1. PrHg (110)/Ba3W2O9 (11-23) stack: r2SCAN+rVV10 closest atomic contact across the interface 2.32 angstrom, interface dipole Δ 0.44 eV
2. tetragonal Nb4Mo (I4/m): PET-OMAD-S (machine-learned potential) isotropic shear modulus μ (Hill approximation) 41.05 GPa, E_VRH 113.8 GPa, C11 226.0 GPa, C12 148.2 GPa, C13 124.7 GPa, C33 253.3 GPa
3. crystalline Nb3Zr on amorphous HfO2 with 7 O/nm² between them: r2SCAN with HSE06 band edges (remark: a learned potential made the glass; doubtful) φBp 4.507 eV
4. rhombohedral PdPtF6 (R-3), absolute temperature 600 K: r2SCAN a-axis lattice thermal conductivity 3.7 W/m-K, phonon thermal conductivity along b 3.7 W/m-K, phonon thermal conductivity parallel to c 5.2 W/m-K
5. hexagonal ScNiGa (P6_3/mmc): WC (remark: doubtful: it includes the strain energy of another functional's geometry) heat of formation -0.7 eV atom⁻¹
6. orthorhombic ordered CdTe0.75S0.25 (Pmn2_1), F-for-S substitution: r2SCAN+rVV10 with HSE06 band edges trap level Et − Ev (+1/-1) 1.22 eV, trap depth Ec − Et (+1/-1) 0.42 eV
7. tetragonal WPtRu (P4/nmm): r2SCAN heat of formation -0.1 eV atom⁻¹
8. monoclinic NiPt3Si4 (P2_1/m): r2SCAN average Bader volume per Ni atom 11.8 Å^3, average Bader volume per Pt atom 19.8 Å^3, average Bader volume per Si atom 10.8 Å^3
9. monoclinic CsTaAs2O8 (C2/m), +1% biaxial strain parallel to (010): PET-MAD-S 1.6 (machine-learned potential) mean atomic volume 18 Å³ per atom
10. monoclinic Ba3FeSb2O6 (C2/m): r2SCAN+U net magnetization 0.0 μ_B/atom
11. cubic BaLa3Pd (Pm-3m): PBEsol mean atomic volume 39 Å³ per atom
12. orthorhombic Tl2PdSe2 (Pbam), n-type carriers: r2SCAN+SOC (remark: The undoped crystal's own electrons and holes change the coefficient by 10 μV/K or more up to 10²⁰ per cm³ at 300 K, up to 10²¹ at 600 K and up to 10²¹ at 900 K, and the second set's often at heavier doping and lower temperature too. Those values hang on the overlap, and on giving electrons and holes the same relaxation time. r2SCAN can close a real gap. HSE06 gives these bands a gap of 0.11 eV) maximum S²σ/τ at 600 K for abs(S) ≥ 100 μV/K 49 ×10¹⁰ W/(m K² s), maximum S²σ/τ at 900 K for abs(S) ≥ 100 μV/K 58 ×10¹⁰ W/(m K² s)